{"compound": "Ca5MgGa4", "space_group": "No. 123", "method": "r2SCAN meta-GGA", "ρλ product along the least favorable axis [×10⁻¹⁶ Ω m²]": 16.7}
{"compound": "NpSe2Br2", "space_group": "No. 12", "method": "r2SCAN+rVV10", "in-plane conduction-band effective mass [m_0]": 7.9, "density of states effective mass for electrons [m_0]": 6.3, "NC (300 K) [cm⁻³]": 4e+20, "ΔE to next CB (same spin) [eV]": 0.01, "hole eff. mass [m_0]": 6.1, "hole mass mh along the layers [m_0]": 8.0}
{"compound": "weberite-type Ho3TaO7", "method": "r2SCAN meta-GGA", "mean energy of the longitudinal polar phonons [meV]": 71}
{"compound": "Zn2SeS", "space_group": "No. 160", "system": "substitutional F impurity at the Se site (FSe)", "method": "r2SCAN with HSE06 band edges", "(+/-) transition level above the valence band [eV]": 2.06, "(+/-) transition level below the conduction band [eV]": 0.55}
{"compound": "LaY2Ag2Al7", "space_group": "R-3m", "method": "r2SCAN meta-GGA", "11 component of the elastic stiffness tensor in Voigt notation [GPa]": 169, "12 component of the elastic stiffness tensor in Voigt notation [GPa]": 44.5, "13 component of the elastic stiffness tensor in Voigt notation [GPa]": 50.9, "33 component of the elastic stiffness tensor in Voigt notation [GPa]": 171, "44 component of the elastic stiffness tensor in Voigt notation [GPa]": 64.5, "14 component of the elastic stiffness tensor in Voigt notation [GPa]": -3.1}
{"compound": "PZT 25/75", "space_group": "No. 107", "system": "Ti 2p core level, reference: titanium, in space group 194", "method": "r2SCAN meta-GGA", "binding energy below the valence band edge [eV]": 455.61, "core-level ΔEb [eV]": 1.81, "initial-state contribution to the core-level shift [eV]": 0.06, "screening correction to the initial-state core-level shift [eV]": 1.76}
{"compound": "Y3Mg2Sb3O14", "space_group": "R-3m", "system": "121Sb Mössbauer spectrum", "method": "r2SCAN meta-GGA", "Sb isomer shift δ (vs. InSb) [mm/s]": 8.28, "e²qQ for Sb [mm/s]": 6.75, "main component Vzz of the EFG tensor at Sb [×10²¹ V/m²]": -15.4, "EFG asymmetry (Sb)": 0.29}
{"compound": "CuZnAs", "space_group": "Cmc21", "system": "Si substituting for As, 1 in 8", "method": "PET-OMAD-S (machine-learned potential)", "substitution energy [eV]": 0.3}
{"compound": "HgMn2Zn2STe4", "space_group": "No. 1", "method": "SevenNet-0 (machine-learned potential)", "volume [Å³ per atom]": 30}
{"compound": "TiWS3Se", "space_group": "No. 156", "system": "on the lattice of NbWS3Se", "method": "DFT (PBEsol)", "electronic density of states near the Fermi level (within about 0.4 eV) [states/eV per atom]": 0.285}
{"compound": "B2 TiFe", "method": "r2SCAN meta-GGA", "energy of the highest-frequency phonon mode [meV]": 50}
{"compound": "Ca3Al2Ge3O12 garnet", "system": "at 300 K", "method": "r2SCAN meta-GGA", "monoisotopic lattice thermal conductivity [W/m-K]": 11, "volumetric heat capacity at constant volume [MJ/(m³ K)]": 2.68, "heat-capacity-weighted relative anharmonic linewidth (% of phonon frequency)": 1.1, "cubic anharmonic force as a percentage of the harmonic force at classical thermal displacements": 14}
{"compound": "TaSeCl", "space_group": "No. 11", "method": "HSE06 hybrid DFT", "theoretical energy band gap [eV]": 0.2}
{"compound": "La2LuScO6", "space_group": "No. 187", "method": "DFT (PBEsol)", "elastic stiffness coefficient c13 [GPa]": 51.93, "elastic stiffness coefficient c33 [GPa]": 337.5, "elastic stiffness coefficient c44 [GPa]": 27.40, "polycrystalline Poisson's ratio ν (Hill average)": 0.348, "longitudinal wave velocity of the polycrystalline aggregate [km/s]": 5.609, "aggregate shear-wave velocity VS [km/s]": 2.708}
{"compound": "BaTb2Mn2O7", "space_group": "No. 12", "method": "r2SCAN+U", "plasma frequency [eV]": 2.09, "RMS Fermi velocity [×10⁵ m/s]": 4.94, "bulk resistivity × electron mean free path [×10⁻¹⁶ Ω m²]": 58.8, "ħω_p,min [eV]": 0.14, "maximum plasma energy ħω_p [eV]": 2.67, "figure of merit ρλ along the optimal transport axis [×10⁻¹⁶ Ω m²]": 38.1}
{"compound": "ScMgRhPd", "space_group": "F-43m", "method": "r2SCAN meta-GGA", "11 component of the elastic stiffness tensor in Voigt notation [GPa]": 138, "12 component of the elastic stiffness tensor in Voigt notation [GPa]": 121, "44 component of the elastic stiffness tensor in Voigt notation [GPa]": 57.7}
{"compound": "ZnBeTe2", "space_group": "Pmn21", "system": "Al on Zn's site", "method": "r2SCAN+rVV10 with HSE06 band edges", "(+/-) transition level above the valence band [eV]": 2.22, "(+/-) transition level below the conduction band [eV]": 0.41}
{"compound": "monoclinic HfO2(10-1) on a ScAlN2(110) [wurtzite (10-10)] substrate", "method": "r2SCAN+rVV10", "interface separation energy [J m-2]": 2.78, "smallest cross-interface atomic separation [angstrom]": 1.88, "interfacial dipole shift [eV]": 0.856}
{"compound": "monoclinic hafnia", "system": "Mg-Y pair (MgHf–YHf)", "method": "HSE06 hybrid DFT", "remark": "the host may rearrange around Mg_Hf–Y_Hf(+1)", "total magnetisation (charge state +1) [Bohr magnetons]": 2}
{"compound": "Ca4MgSn3", "space_group": "I4/mcm", "method": "r2SCAN meta-GGA", "ρλ product along the least favorable axis [×10⁻¹⁶ Ω m²]": 33.8}
{"compound": "K2MgSiSe4", "space_group": "No. 121", "method": "HSEsol", "theoretical smallest direct gap [eV]": 3.70, "theoretical E_gap with SO coupling [eV]": 3.69, "D_calc [g/cm³]": 3.59, "decomposition energy ΔEd (compound minus competing phases) [meV atom⁻¹]": 6}
{"compound": "NdPaSe4", "space_group": "No. 12", "method": "r2SCAN+rVV10", "remark": "4f levels left out", "E_hull [meV atom⁻¹]": 62, "D_calc [g/cm³]": 6.09}
{"compound": "Ag2CuAsO4", "space_group": "P1", "method": "r2SCAN meta-GGA", "remark": "signs depend on the cell's orientation", "piezoelectric modulus e31 [C/m²]": -0.20, "piezoelectric modulus e32 [C/m²]": 0.14, "piezoelectric modulus e33 [C/m²]": 0.05, "piezoelectric modulus e34 [C/m²]": -0.04, "piezoelectric modulus e35 [C/m²]": -0.26, "piezoelectric modulus e36 [C/m²]": 0.34}
{"compound": "CaMnIn4S8", "space_group": "No. 160", "system": "substitutional Ga impurity at the In site (GaIn) (4-fold site), 1 in 8", "method": "r2SCAN meta-GGA", "remark": "not the ground state", "unit-cell parameter a [angstrom]": 7.755, "unit cell dimension c [angstrom]": 18.70, "average nearest-neighbor distance at the 4-coordinate dopant site [angstrom]": 2.401, "change in cell volume per atom [%]": -1.708}